Simulation summary

r2SCAN+rVV10 with HSE06 band edges gives a neodymium atom occupying a tin lattice site in monoclinic SnTiO3 in P2_1/m (in the growth that favours it most) (remark: further charges may be stable) a formation energy ΔEf with the Fermi level at the center of the bandgap of 0.99 eV.
r²SCAN predicts that intermetallic MgMnRh2 in Fm-3m, no. 225 has an atomic volume of 14.2 Å3/atom.
r²SCAN gives PtNi2Pb in I-4m2 (remark: doubtful) a softest optical mode frequency at q = 0 (negative if unstable) of 117.3 cm-1.
r2SCAN+rVV10 predicts that the sodium lanthanum chloride NaLaCl4 in C2/c, no. 15 has a DOS effective mass md* of the conduction band of 44 m0, an effective density of states for electrons at room temperature of 7.4e+21 cm^-3, a CB1–CB2 separation of 0.00 eV, a mh of 2.5 m0, a hole density-of-states effective mass of 3.6 m0 and an effective valence band density of states (300 K) of 1.7e+20 cm^-3.
r²SCAN gives the calcium scandium iridium germanide Ca2ScIr4Ge3 in P-4m2, no. 115 a (ρλ)_max (worst transport axis) of 32.9 ×10⁻¹⁶ Ω m².
r2SCAN+rVV10, against HSE06's band edges predicts that Ni(i) in Cu2CdGeTe3Se in Cm, no. 8 has a donor ionisation energy (EC − ED) of 0.41 eV and an ionization energy of the deepest defect level, measured from the nearer band edge of 0.24 eV.
GGA-PBEsol gives cubic perovskite EuTiO3 a calculated Eg of 0.00 eV.
HSE gives pyrite-type NiF2 a calculated Eg^dir of 5.94 eV. When NiF2 (P42/mnm) is measured, the band gap is 9.0 eV.
r2SCAN+rVV10 predicts that the barium yttrium sulfide BaYS2 in R-3m, no. 166 has an EFG tensor eigenvalue Vzz for Ba of -8.73 ×10²¹ V/m², a η of the EFG at Ba of 0.00, an abs(CQ) for Ba of 49.8 MHz, a highest ν_NQR(Ba) of 24.9 MHz, an EFG tensor eigenvalue Vzz for Y of 1.41 ×10²¹ V/m² and a η of the EFG at Y of 0.00.
r2SCAN with HSE06 band edges gives Mg on In's site in CuAu-ordered InGaP2 in P-4m2 (in the growth that favours it most) a formation energy ΔEf with the Fermi level at the center of the bandgap of 0.34 eV.
r²SCAN gives Nb5Ge3B in Pnma, no. 62 a bulk modulus B of 170 GPa.
r²SCAN predicts that Cu5GeP in P4/mmm has an electronic DOS at the Fermi energy of 0.26 per eV per atom.
r²SCAN predicts that intermetallic Cu2AgSn in Fm-3m, no. 225 (remark: metallic, and in good metals electrons carry most of the heat) has a B/G ratio of 4.49, a longitudinal speed of sound of 3.92 km s⁻¹, a transverse acoustic velocity of 1.62 km s⁻¹, an average speed of sound of 1.84 km s⁻¹, a TD of 219 K and a κ_min of 0.64 W/m·K.
r²SCAN gives ordered InSb0.75P0.25 in Cm, no. 8 (uniaxially strained by +1% along [001]) a softest optical mode frequency at q = 0 (negative if unstable) of 30.87 cm-1.
GGA-PBEsol gives intermetallic ScAg2Zn3 in P6/mmm, no. 191 a softest optical mode frequency at q = 0 (negative if unstable) of -28.70 cm-1.
PBE+U predicts that hexagonal CrH in P63/mmc has a Cr spin moment of 3.31 Bohr magnetons.
r2SCAN+rVV10 with HSE06 band edges predicts that a cubic GaAs(110)/cubic SrTiO3(110) junction, fit 4 has a valence band offset Ev(GaAs) − Ev(SrTiO3) of 2.14 eV and a conduction band offset Ec(GaAs) − Ec(SrTiO3) of 0.115 eV. As measured, the interface of GaAs with SrTiO3 has a valence band offset of 2.5 eV (GaAs's edge is the higher, MBE film, XPS) and a conduction band offset of 0.6 eV (in size, film, MBE oxide, XPS).
r²SCAN predicts that the magnesium gallium aluminum sulfide MgGaAlS4 in I-4, no. 82 has an EFG tensor eigenvalue Vzz for S of 8.42 ×10²¹ V/m², a η of the EFG at S of 0.97, an abs(CQ) for S of 14.1 MHz and a highest ν_NQR(S) of 8.09 MHz.
rev-vdW-DF2 predicts that K2GeClBr3 in Immm, no. 71 has a softest optical mode frequency at q = 0 (negative if unstable) of 11.99 cm-1.
r2SCAN+rVV10 predicts that a film of cubic YPt3(111) on rhombohedral PdCoO2(0001) has a work per unit area to separate the interface into two free surfaces of 4.40 J m-2, a shortest interatomic distance across the interface of 2.77 Å and a contact potential difference (CPD) of -0.22 eV.
HSE06 + spin-orbit coupling gives p-type transport in lanthanum yttrium oxide LaY7O12 in C2/c, no. 15 a thermoelectric power at room temperature and a carrier density of 1e+18 cm⁻³ of 742 uV/K, a thermoelectric power at room temperature and a carrier density of 1e+19 cm⁻³ of 544 uV/K, a thermoelectric power at room temperature and a carrier density of 1e+20 cm⁻³ of 347 uV/K and a thermoelectric power at room temperature and a carrier density of 1e+21 cm⁻³ of 156 uV/K.
r2SCAN+rVV10 predicts that AgTeSe2 in P4/mmm, no. 123 has a density of states at the Fermi energy including spin-orbit interaction of 0.50 per eV per atom.
r2SCAN + spin-orbit coupling predicts that holes in Sr3LaP3 in P213 has a thermoelectric power at 900 K and a carrier density of 1e+18 cm⁻³ of 637 uV/K, a thermoelectric power at 900 K and a carrier density of 1e+19 cm⁻³ of 440 uV/K, a thermoelectric power at 900 K and a carrier density of 1e+20 cm⁻³ of 247 uV/K and a thermoelectric power at 900 K and a carrier density of 1e+21 cm⁻³ of 80 uV/K.
r²SCAN gives CrN2 in P63/mmc a magnetization M of 0.00 μB per atom.
HSE predicts that Ca(i) in takedaite (Ca3(BO3)2) (remark: further charges may be stable) has a (2+/0) CTL above the VBM of 5.10 eV and a (2+/0) CTL below the CBM of 1.65 eV.
PBEsol+DMFT predicts that a (110) film of CoPt2Cu (about 8 Å thick, with Al for the outermost Co) has a long-time d-shell moment in the paramagnet (maximum over sites) of 1.559 Bohr magnetons, a maximum equal-time d-shell moment of 1.859 Bohr magnetons and an effective mass enhancement of 2.978.
r2SCAN+rVV10 gives MnCN2 in R-3m, no. 166 a theoretical density of 3.51 g cm⁻³, an E_hull (compound itself excluded from the hull) of 8 meV atom⁻¹ and an atomization energy per atom of 5.53 eV/atom.
r2SCAN shifted to the HSE06 gap gives half-Heusler YAuSn in F-43m a direct-transition absorption coefficient α(589 nm) of 52 per μm and an ideal solar conversion efficiency of a 0.5 micron thick PV cell without phonon-assisted absorption of 0.3 %.
r²SCAN gives the (101) ordered Sr0.75Ca0.25TiO3 surface in C2, no. 5 a γ_surf of 1.24 J m-2.
r2SCAN with HSE06 band edges predicts that O on F's site in SrZnPF in P4/nmm (in the growth that favours it most) has an E_form at the VBM (q = 0) of 1.58 eV and an E_form at the VBM (q = -1) of 1.63 eV.
r²SCAN gives Ca3Ag5 in P-62m an interband imaginary permittivity ε″ at 0.5 eV of 53, an interband imaginary permittivity ε″ at 0.75 eV of 19, an interband imaginary permittivity ε″ at 1 eV of 35, an interband imaginary permittivity ε″ at 1.25 eV of 23, an interband imaginary permittivity ε″ at 1.5 eV of 16 and an interband imaginary permittivity ε″ at 2 eV of 6.6.
r²SCAN predicts that the calcium niobium tungsten oxide Ca2NbWO6 in P2_1/c, no. 14 has an avg. spin mag. moment per W (own + induced) of 2.77 Bohr magnetons.